## amorphous O₅₅.₅₆Na₂₂.₂₂Si₂₂.₂₂, vanadium substituting for Si, site-averaged
hybrid DFT (HSE06) results
remark: this method failed its lab check; a learned potential made the glass; HSE06 spreads holes too much in silica
effective Hubbard U in charge state 0: 2.05 eV
effective Hubbard U in charge state -1: 1.70 eV

## amorphous O₆₂.₅Al₂₅Hf₁₂.₅, Co substituting for Hf, site-averaged
hybrid DFT (HSE06) results
remark: this method failed its lab check; a learned potential made the glass; only 1 of 6 sites gave a value
effective Hubbard U in charge state -1: 1.45 eV